Formula; Symmetry; Method; Unit cell volume [Å³]; Number of atoms in the cell
Al3Co4Ge; P4/mmm, No. 123; r2SCAN; 91.63; 8